Within r2SCAN meta-GGA, the (100) Nb3P surface in P4_2/n (terminated by Nb over P) is found to have a mean of the two principal surface stresses (tension positive) of 1.9 N/m.
Within r2SCAN meta-GGA, the (001) surface of LaCu2Si2 in I4/mmm (ending in half a plane of La over Si) is found to have a mean of the two principal surface stresses (tension positive) of 0.7 N/m.
Within r2SCAN meta-GGA, the (10-10) B8 BeSe surface (terminated by Se over 2 Be) is found to have a mean of the two principal surface stresses (tension positive) of 1.7 N/m.